hexagonal HfBe5 (P6/mmm) was studied in r2SCAN, where its conventional cell volume (6 atoms) equals 60.73 Å³. rhombohedral MgSi8C8 (R-3m) was studied in r2SCAN, where its conventional cell volume (hexagonal axes) equals 541.1 Å³ and its number of atoms in the cell equals 51.